When HfTi2C3 (No. 164) is calculated with WC, the volume is 11 Å³ per atom.
When rhombohedral Cr2S3 (R-3) is calculated with DFT (PBE), the volume is 17 Å³ per atom.